[PBEsol] LaRuSiH (P4/nmm): bulk resistivity at room temperature = 48.6 μΩ-cm